Simulation summary

Task: estimate the DFT (r2SCAN) result for Co3InN [Pm-3m].
Answer: theoretical VBM–CBM gap 0.0 eV

Q: What does hybrid DFT (HSE06) give for ZnPd2AuO6 [Cmmm]?
A: The maximum magnitude of the atomic-sphere moment μ(Pd) is 0.31 μ_B.

Q: What does DFT (r2SCAN) give for the (1 1 1) Pd3CuIn4 surface [Im-3m, no. 229]?
A: The surface energy σ is 1.0 J/m^2.

Q: What does DFT (r2SCAN) give for Sr2Cu3AgSb4 [P-4m2]?
A: The σ_abs/V for a small spherical nanoparticle in water at λ = 400–700 nm is 12 μm²/μm³ and the σ_abs/V for a small spherical nanoparticle in water at λ = 700–1350 nm is 9.8 μm²/μm³.

Q: What does r2SCAN+rVV10 with HSE06 band edges give for Cu(001)/MgGa2O4(001)?
A: The Schottky barrier to the conduction band is 1.47 eV.

Task: estimate the DFT (r2SCAN) result for ZnPd2PtO6 [Cmmm, no. 65].
Answer: bare plasma frequency ω_pl 0.51 eV, root-mean-square Fermi velocity 1.51 ×10⁵ m/s, bulk resistivity × electron mean free path 335 ×10⁻¹⁶ Ω m², ω_p,min 0.36 eV, maximum plasma frequency 0.69 eV and figure of merit ρλ along the optimal transport axis 178 ×10⁻¹⁶ Ω m²

Q: What does HISS give for Co3Ni3Cu [Cm, no. 8] (lattice parameters set to Co3Pt3Cu values)?
A: The near-Fermi-level density of states (DOS, window half-width ≈ 0.2 eV) is 0.310 states/eV per atom, the spin polarization around the Fermi energy is -30.93 % and the largest on-site spin moment is 2.433 μ_B.

Q: What does DFT (r2SCAN) give for Pb3MnBi2O9 [P-3m1, no. 164] (lattice parameters set to Ba3MnBi2O9 values)?
A: The average nearest-neighbor distance is 2.175 angstrom and the average distance from the Pb site to its 12 nearest neighbors is 2.974 angstrom.

Q: What does r2SCAN+SOC give for Hf3TiCr2Si4 [Amm2, no. 38] (+1% strain applied along the [100] axis)?
A: The theoretical VBM–CBM gap is 0.0 eV.

Q: What does DFT (r2SCAN) give for Ag3Zn7Al2 [P2/m, no. 10]?
A: The reflectance at a wavelength of 450 nm is 79 %, the reflectance at a wavelength of 550 nm is 80 %, the reflectance at a wavelength of 633 nm is 79 % and the reflectance at a wavelength of 650 nm is 78 %.

Task: estimate the DFT (r2SCAN) result for Th2Np2N7 [Fd-3m, no. 227].
Answer: effective valence band density of states (300 K) 9.9e+19 cm⁻³, spacing between the uppermost valence band and the next one of like spin 0.00 eV and energy separation between the spin-up and spin-down valence-band maxima 0.05 eV

Q: What does r2SCAN+rVV10 with HSE06 band edges give for a NiSi2(110) contact on LiBr(100) (remark: this method failed a lab check: a barrier's change between two metals on one substrate)?
A: The Schottky barrier to the conduction band is 3.28 eV and the Schottky barrier to the valence band is 2.85 eV.